Simulation summary

BiOsSe in P21/c by r²SCAN -> energy above the ground-state hull 205 meV atom⁻¹, E_coh 4.34 eV per atom, crystal density 12.37 g/cm³, E_form (SOC) 0.006 eV per atom; vs measured: density 12.54 g/cm³ (arsenopyrite type, 298 K, X-ray density)
orthorhombic K3PO4 in Pnma by r²SCAN -> energy above the ground-state hull 0.0 meV atom⁻¹, E_coh 4.56 eV per atom, crystal density 2.63 g/cm³; vs measured: density 2.564 g/cm³ (orthorhombic, 290 K, listed as specific gravity)
monoclinic CsKTl2I4 in P2/m by r²SCAN+rVV10 -> energy above the ground-state hull 40 meV atom⁻¹, E_coh 2.72 eV per atom, crystal density 4.91 g/cm³, E_form (SOC) -1.146 eV per atom
orthorhombic In2S3 in Cmc21 by r²SCAN+rVV10 -> energy above the ground-state hull 20 meV atom⁻¹, E_coh 3.66 eV per atom, crystal density 4.54 g/cm³; vs measured: In2S3 (I41/amd): cohesive energy 3.45 eV per atom (heats of formation); In2S3 (β, I41/amd): density 4.63 g/cm³ (300 K)
trigonal AgSb(PO4)2 in P-3 by r²SCAN -> energy above the ground-state hull 28 meV atom⁻¹, E_coh 4.72 eV per atom, crystal density 4.60 g/cm³, E_form (SOC) -1.810 eV per atom
PbCl2-type EuCl2 by r²SCAN+rVV10 -> energy above the ground-state hull 0.0 meV atom⁻¹, E_coh 4.51 eV per atom, crystal density 5.04 g/cm³; vs measured: density 4.9 g/cm³ (PbCl2 type, 298 K, X-ray diffraction)
orthorhombic SrInI2Br in Cmcm by r²SCAN+rVV10 -> energy above the ground-state hull 56 meV atom⁻¹, E_coh 3.28 eV per atom, crystal density 4.53 g/cm³, E_form (SOC) -1.466 eV per atom
monoclinic Rb2VSe2S in C2/m by r²SCAN+rVV10 -> energy above the ground-state hull 5 meV atom⁻¹, E_coh 3.82 eV per atom, crystal density 3.59 g/cm³
monoclinic CaCr2Se4 in P2/m by r²SCAN -> energy above the ground-state hull 32 meV atom⁻¹, E_coh 3.97 eV per atom, crystal density 4.77 g/cm³
Ra2NpO2(PO4)2 in C2/m by r²SCAN -> energy above the ground-state hull 0.0 meV atom⁻¹, E_coh 5.85 eV per atom, crystal density 6.11 g/cm³, E_form (SOC) -3.022 eV per atom
monoclinic K3Sm2HoTe6 in C2/m by r²SCAN+rVV10 (remark: 4f levels left out) -> energy above the ground-state hull 1 meV atom⁻¹, crystal density 5.25 g/cm³, E_form (SOC) -1.649 eV per atom
BaIn2TiF8 in P2/m by r²SCAN+U -> energy above the ground-state hull 127 meV atom⁻¹, crystal density 4.27 g/cm³
WO3 in Im-3 by r²SCAN -> energy above the ground-state hull 41 meV atom⁻¹, E_coh 6.40 eV per atom, crystal density 7.37 g/cm³, E_form (SOC) -2.258 eV per atom; vs measured: WO3 (P21/c): cohesive energy 2439.8 kJ/mol (enthalpy of atomisation at 298.15 K), density 7.16 g/cm³ (crystalline, approximate), formation enthalpy -201.45 kcal/mol, or -2.1839 eV/atom (298 K, yellow form)
monoclinic Ag2CuP4O12 in C2/c by r²SCAN+U -> energy above the ground-state hull 0.0 meV atom⁻¹, crystal density 4.06 g/cm³
rhombohedral Zn2(BO3)Cl in R-3c by r²SCAN -> energy above the ground-state hull 14 meV atom⁻¹, E_coh 4.64 eV per atom, crystal density 2.96 g/cm³
andremeyerite BaFe2Si2O7 by r²SCAN+U -> energy above the ground-state hull 0.0 meV atom⁻¹, crystal density 4.28 g/cm³; vs measured: density 4.15 g/cm³ (andremeyerite, single crystal, natural crystal, minor Mn and Mg)